DFT results

- trigonal Ba3MnSb2O6 (No. 164): r2SCAN+U average on-site IFC (Ba) 85 N/m, average on-site IFC (Mn) 125 N/m, average on-site IFC (Sb) 233 N/m, average on-site IFC (O) 114 N/m
- tetragonal intermetallic WNi4Pd3 (No. 139): r2SCAN volume-normalized absorption cross section of a small nanosphere in water (400–700 nm) 10 μm²/μm³, volume-normalized absorption cross section of a small nanosphere in water (700–1350 nm) 2.8 μm²/μm³
- W(110)/orthorhombic perovskite-type CaZrO3(001) interface: r2SCAN+rVV10 (remark: this method failed a lab check: a work of adhesion's change between two substrates) work of separation W_sep 2.17 J/m^2, adhesion work (no more than twice the surface energy of the metal) 2.17 J/m^2, wetting angle 116 deg
- YbRh (Pm-3m): r2SCAN Re(ε) at 633 nm -5.6, ε2 at 633 nm 12
- triclinic CaLaFeSbO6 (No. 1), (100) surface, outermost layer 2 O, subsurface O, from the bulk band edges: r2SCAN+U surface electron affinity 2.4 eV
- triclinic Ag2HfGeO5 (No. 2): r2SCAN E_f -1.8 eV atom⁻¹
- orthorhombic KSnO(PO4) (No. 33), N_{O} center, 4a position with (x, y, z) = (0.01, 0.49, 0.42): r2SCAN with HSE06 band edges zero-phonon energy for hole capture at a centre of charge -1 2.64 eV, lattice relaxation energy for hole capture by the -1 charge state 1.26 eV, average phonon energy for hole capture in charge state -1 74 meV, HR factor S, lower limit (h⁺ capture, charge state -1) 17.0, classical hole capture barrier (q = -1) 0.38 eV, PL peak position for radiative hole capture by the -1 charge state 1.38 eV
- trigonal intermetallic Mn6Co5Ga (No. 156): r2SCAN shear elastic modulus 98 GPa, modulus of elasticity 241 GPa